1. barium trimolybdate (BaMo₃O₁₀) in P2₁/c, monoclinic, Moᵢ center, optimal growth conditions for forming the defect: r²SCAN with HSE06 band edges formation energy at the VBM for charge state +6 -11.34 eV, formation energy at the VBM for charge state +5 -9.84 eV, formation energy at the VBM for charge state +3 -4.55 eV, formation energy at the VBM for charge state +2 -1.84 eV
2. LaPd₂CuGa₂ in Cmmm, orthorhombic: DFT (r2SCAN) bulk elastic modulus 116 GPa
3. CuMn(PO4)2 in P21/m: r²SCAN+U density ρ 3.52 g/cm^3
4. Au2InAl3 in P-4m2: DFT (r2SCAN) density of states at the Fermi level 0.28 per eV per atom
5. Cu₂ZnIn₂S₅ in Cm, monoclinic, Vac_In center, under growth conditions most conducive to the defect, on the 2a site at (0.8, 0, 0.82): r²SCAN with HSE06 band edges (remark: further charges may be stable) ΔHf (EF = E_VBM + Eg/2) 1.50 eV
6. CaAg₂ in Cmcm, orthorhombic: DFT (r2SCAN) density of states at the Fermi level 0.42 per eV per atom
7. CaAl₂Ga₂O₇ in C2/c, monoclinic, random alloy: DFT (r2SCAN) alloy formation energy relative to the end members 3.1 meV atom⁻¹, solid-solution interaction parameter W 0.037 eV per shared site, density ρ 3.69 g/cm^3, excess volume over the linear Vegard interpolation between end members 0.0 %
8. P-3m1 La2O2S(0001) on Cmce LaOS(110): r²SCAN+rVV10 interfacial work of separation 0.814 J/m2, shortest interatomic distance across the interface 2.34 Å, interface dipole Δ 0.522 eV
9. orthorhombic zinc tantalate, W_Ta center, Wyckoff site 4c, atomic coordinates 0, 0.44, 0.25: DD-RSH-CAM (remark: further charges may be stable) charge-state transition level (+1/0) referenced to the VBM 4.11 eV, charge-state transition level (+1/0) under the CBM 1.64 eV, charge-state transition level (0/-1) referenced to the VBM 5.58 eV, charge-state transition level (0/-1) under the CBM 0.18 eV
10. Y₄Mg₅ in I4/mmm, tetragonal: DFT (r2SCAN) Y magnetic moment 0.06 Bohr magnetons
11. CaIn₂Sn₆ in C2/m, monoclinic: DFT (r2SCAN) bare Drude plasma energy 5.74 eV, minimum unscreened plasma energy over polarizations 4.77 eV, lowest plasmon energy 12.63 eV, quasi-static Q_LSPR (−ε1/ε2) at 633 nm 1.1, total solar absorptance of an opaque surface 19 %, light transmittance τv of a 10 nm layer 13 %
12. MgBe₂O₃ in Imm2, orthorhombic: DFT (r2SCAN) clamped-ion permittivity ε∞ computed with the r2SCAN functional 2.94
13. K2SrPbF8 in P2/m: DFT (r2SCAN) F 2p PDOS per atom integrated over occupied states 5.7, barycentre of the filled part of the F 2p band referenced to the valence band edge Ev -1.75 eV
14. CeRh₄B₄ in P4₂/nmc, tetragonal: DFT (r2SCAN) formation energy from the elements -0.60 eV per atom
15. HgCd₂S₃ in Cc, monoclinic: r²SCAN and r²SCAN+rVV10 (remark: signs depend on the cell's orientation) clamped-ion electro-optic coefficient r33 3.80 pm/V, clamped-ion electro-optic coefficient r21 2.68 pm/V, clamped-ion electro-optic coefficient r62 2.67 pm/V, clamped-ion electro-optic coefficient r11 -2.64 pm/V, clamped-ion electro-optic coefficient r23 -1.92 pm/V, clamped-ion electro-optic coefficient r51 -1.85 pm/V
16. Ba₂Y₂O₅ in P4/mmm, tetragonal: DFT (r2SCAN) electron effective mass m* 0.73 m_0
17. Co₂PtNi in I4/mmm, tetragonal, (100)-plane biaxial strain: -1%: DFT (r2SCAN) lowest zone-center optical phonon frequency (negative if imaginary) 143.1 cm⁻¹
18. YPt₅Al₂ in I4/mmm, tetragonal: DFT (r2SCAN) shortest Pt–Al bond length 2.58 Å, shortest Y–Pt bond length 2.90 Å
19. tetragonal Zr₃Ge(110) on a rhombohedral MoS₂(0001) substrate: r²SCAN+rVV10 shortest interatomic distance across the interface 2.45 Å, interface dipole Δ -1.15 eV
20. cesium tetrathioantimonate (Cs₃SbS₄) in Pnma, orthorhombic: r²SCAN+rVV10 electron effective mass along the b axis 0.57 m_0, effective electron mass in the c direction 1.1 m_0, me* along a 1.2 m_0
21. B2 TiTc(110) on a cubic ZnS(110) substrate: r²SCAN+rVV10 (remark: this method failed a lab check: work of separation) interfacial work of separation 2.41 J/m2
22. La₂S₂Se in Immm, orthorhombic: DFT (PBEsol) lowest zone-center optical phonon frequency (negative if imaginary) 50.90 cm⁻¹, orientationally averaged electronic relative permittivity εr,∞ 5.899, mean κ_lat (T = 300 K) 5.127 W/mK, direction-averaged lattice contribution to the thermal conductivity at 300 K with every element isotopically pure 5.165 W/mK, n_avg (long-wavelength limit, mean over directions) 2.429
23. Rb₂K₃AuO₂Te in Pmm2, orthorhombic: DFT (PBEsol) (remark: without LO-TO splitting) highest-frequency Γ mode without LO–TO splitting 593 cm⁻¹
24. RbNaNpF₆ in P3̄1c, trigonal: DFT (r2SCAN) V/N 20.4 A^3/atom